Calculated properties

Q: What does DFT (PBEsol) give for cubic Sr3GaO [Pm-3m]?
A: The unit cell volume (Z = 1) is 130.2 Å³ and the volume per atom is 26.04 Å³.

Task: estimate the r2SCAN meta-GGA result for D022 titanium trialuminide [I4/mmm].
Answer: unit-cell volume 125.3 Å³ and number of formula units Z 2

Q: What does PET-OMAD-S (machine-learned potential) give for TaNbN2 [P3m1]?
A: The conventional cell volume is 153.6 Å³ and the number of formula units Z is 3.

Q: What does r2SCAN+rVV10 give for triclinic CsBa20O20 [P1]?
A: The unit cell volume (41 atoms) is 893.8 Å³.